Task: estimate the HSE06 result for Na4FeIn3O8 (R-3m).
Answer: largest sphere-integrated Fe moment magnitude 4.11 μ_B

Task: estimate the r²SCAN result for SnAu₂Ag₈ (#12).
Answer: average QTAIM atomic volume of Ag 17.1 Å3, average QTAIM atomic volume of Au 19.8 Å3 and average QTAIM atomic volume of Sn 20.1 Å3

Q: What does r²SCAN give for Rh₃PbO₆ (#65)?
A: The saturation magnetization is 0.030 T and the spin polarization at the Fermi level is -56 %.

Q: What does r²SCAN+rVV10 give for the hexagonal CdSe(112̄0)/tetragonal HfO₂(001) interface?
A: The work of separation is 0.537 J/m2, the minimum atom–atom distance between film and substrate is 2.29 Å and the potential step due to the interface dipole is -0.580 eV.

Task: estimate the r²SCAN result for RbCr5Se8 (C2/m).
Answer: hull distance 0.0 meV per atom, crystal binding energy relative to isolated atoms 3.70 eV/atom and volumetric mass density 5.25 g cm⁻³

Q: What does r²SCAN give for D03 WTa₃(111) surface (half a layer of Ta termination above Ta and W)?
A: The direction-averaged surface stress (tensile positive) is 2.8 N/m.

Task: estimate the r²SCAN result for Co₄NbB₂ (#65).
Answer: G 147 GPa, modulus of elasticity 370 GPa, Poisson's ratio (μ) 0.26, volumetric mass density 8.36 g cm⁻³, bulk modulus B 256 GPa and universal anisotropy index A^U 0.59

Task: estimate the HSE06 result for Cs2MnI2Cl4 (I4/mmm).
Answer: cell volume per atom 35.1 A^3/atom